When hexagonal calcium hydride is calculated with r²SCAN with spin–orbit coupling, the undoped electrical conductivity over relaxation time along the a axis at 600 K is 0.00021 ×10¹⁸ per Ω m s, the undoped electrical conductivity over relaxation time along the a axis at 900 K is 0.014 ×10¹⁸ per Ω m s, the σc/τ (undoped, 600 K) is 7.6e-05 ×10¹⁸ per Ω m s and the σc/τ (undoped, 900 K) is 0.0050 ×10¹⁸ per Ω m s.
We ran r²SCAN with spin–orbit coupling on TiSn2O4 in P42/mbc (remark: The undoped crystal's own electrons and holes change the coefficient by 10 μV/K or more up to 10¹⁸ per cm³ at 900 K, and the second set's often at heavier doping and lower temperature too. Those values hang on the gap, and on giving electrons and holes the same relaxation time. r2SCAN usually makes a gap too narrow) and found that its undoped electrical conductivity over relaxation time along the a axis at 600 K is 5.2e-05 ×10¹⁸ per Ω m s, its undoped electrical conductivity over relaxation time along the a axis at 900 K is 0.0042 ×10¹⁸ per Ω m s, its σc/τ (undoped, 600 K) is 9.6e-05 ×10¹⁸ per Ω m s and its σc/τ (undoped, 900 K) is 0.0091 ×10¹⁸ per Ω m s.
When ZrTi2Ni4As4 in Pm is calculated with HSE06 with spin–orbit coupling, the intrinsic conductivity per unit relaxation time (σ/τ) at T = 300 K is 22 ×10¹⁸ per Ω m s, the intrinsic conductivity per unit relaxation time (σ/τ) at T = 600 K is 25 ×10¹⁸ per Ω m s and the intrinsic conductivity per unit relaxation time (σ/τ) at T = 900 K is 28 ×10¹⁸ per Ω m s.
We ran r²SCAN with spin–orbit coupling on Ba3Ag2Zn2P4 in P-3m1 (remark: The undoped crystal's own electrons and holes change the coefficient by 10 μV/K or more up to 10²⁰ per cm³ at 300 K, up to 10²⁰ at 600 K and up to 10²⁰ at 900 K, and the second set's often at heavier doping and lower temperature too. Those values hang on the overlap, and on giving electrons and holes the same relaxation time. r2SCAN can close a real gap) and found that its intrinsic conductivity per unit relaxation time (σ/τ) at T = 300 K is 13 ×10¹⁸ per Ω m s, its intrinsic conductivity per unit relaxation time (σ/τ) at T = 600 K is 15 ×10¹⁸ per Ω m s and its intrinsic conductivity per unit relaxation time (σ/τ) at T = 900 K is 17 ×10¹⁸ per Ω m s.